Computed values

Compound & Symmetry & Functional & Remark & Calculated band gap [eV] \\
\hline
BiInS2 & Cmcm & HSE06 & - & 0.00 \\
NdAuAs2 & Pnma & r²SCAN & 4f levels left out & 0.00 \\